[PBE0@PBE] wurtzite CdTe in P63mc, (10-10) surface, 15.8 Å film: VBM depth below vacuum = 6.1 eV [experiment: CdTe (F-43m): surface ionisation energy 5.8 eV]
[DFT-r2SCAN] US₂O₉ in P1̄: elastic stiffness constant C44 = 15.8 GPa, elastic stiffness constant C55 = 29.1 GPa, elastic stiffness constant C66 = 13.4 GPa, elastic stiffness constant C14 = -6.9 GPa, elastic stiffness constant C15 = 5.8 GPa, elastic stiffness constant C16 = -6.0 GPa
[DFT-r2SCAN] Ga₇BN₈ in Cm: mh* (∥ b) = 1.5 m0, hole effective mass at 3° from the normal to the ab plane = 1.6 m0, hole band mass in a direction inclined at 3° to [100] = 2.2 m0
[r²SCAN+DMFT at 600 K with a fixed double counting, paramagnetic] V₄AlSn in P4/mmm, double counting: fixed, bands: r2scan, kelvin: 600: DMFT gap in the paramagnetic phase = 0.0 eV, mass renormalisation factor within DMFT = 1.30, Sommerfeld constant per formula unit calculated within DMFT = 11.0 mJ/(mol K²), largest screened local moment along one axis from paramagnetic DMFT = 0.22 Bohr magnetons, largest DMFT instantaneous on-site magnetic moment (z component) = 1.90 Bohr magnetons
[PET-OMAD-S (machine-learned potential)] Cd₃Mg₂Te₅ in I4̄m2: mean κ_lat (T = 300 K) = 4.143 W/m-K, lattice thermal conductivity κ⊥ (normal to c) at room temperature = 4.636 W/m-K, mean phonon thermal conductivity κph at room temperature, excluding phonon-isotope scattering = 4.206 W/m-K
[DFT-PBEsol] Ta₅Sn in Cmmm (remark: without LO-TO splitting): highest Γ-point phonon frequency = 213 1/cm
[DFT-PBEsol] InSb in Pmna, -1.5% uniaxial strain along [001]: theoretical band gap = 0.0 eV [experiment: unstrained InSb (zincblende, F-43m): band gap 0.18 eV (298 K)]
[DFT-r2SCAN] U₂OsC₂ in I4/mmm: shortest Os–C bond length = 2.15 angstrom, shortest U–C bond length = 2.33 angstrom
[DFT-r2SCAN] FeRh₇ in Fm3̄m: ρ = 11.84 g cm⁻³, E_compound − E_competing phases = -6 meV atom⁻¹, crystal binding energy relative to isolated atoms = 5.41 eV per atom, DOS at EF = 0.90 per eV per atom
[r²SCAN+rVV10] Y₂Au₂Sn in Immm: density of electronic states g(E) within roughly 0.2 eV on either side of the Fermi level = 0.652 states/eV per atom
[optB86b-vdW] MgGeO3 in C2/m (remark: doubtful: it includes the strain energy of another functional's geometry): ΔHf = -2.4 eV per atom [experiment: MgGeO3 (phase not stated): formation enthalpy -2.5046 eV/atom (298 K)]
[r²SCAN+U] Ag2CrO2(PO4) in C2/m: theoretical band gap = 0.5 eV
[r²SCAN+rVV10] Na₂GaPuBr₆ in R3: magnetic moment per atom = 0.5 μ_B/atom
[DFT-r2SCAN] ScCo₄Sb₂ in P4₂/mnm: absolute value of the spin moment μS at the Co site (SOC included) = 1.65 Bohr magnetons, total spin moment M_spin with spin–orbit coupling (SOC) = 6.20 μB per formula unit
[DFT-HSE06] NiAs-type NbS in P6₃/mmc, +2% uniaxial strain along [1-100]: density of electronic states g(E) within roughly 0.2 eV on either side of the Fermi level = 0.545 states/eV per atom, mean Fermi speed = 6.557 10⁵ m/s, energy relative to the unstrained structure = 3.956 meV atom⁻¹, uniaxial normal stress (compression negative) = 4.172 GPa
[r²SCAN+rVV10] C₂₀H₃₄N₆NiO₄ in P1̄: bulk-to-shear modulus ratio = 1.99, longitudinal sound velocity = 4.22 km/s, shear wave velocity = 2.32 km/s, average acoustic velocity = 2.58 km/s, Debye temperature = 384 K, minimum lattice thermal conductivity κ_min = 1.2 W/m-K